PdIr2Rh3 in P4/mmm by r2SCAN → shear modulus 153 GPa, Young's modulus 389 GPa, Poisson ratio 0.27, density 15.7 g/cm³, hydrostatic bulk modulus 286 GPa, universal anisotropy index 0.17
Pb2O3 (dilead trioxide) in P2_1/c, C atom occupying an O lattice site (C_O), position 4e, fractional coordinates 0.06, 0.07, 0.36, with the crystal's decomposition phases as atomic reservoirs by r2SCAN with HSE06 band edges (remark: further charges may be stable) → formation energy with Fermi level in mid gap 9.30 eV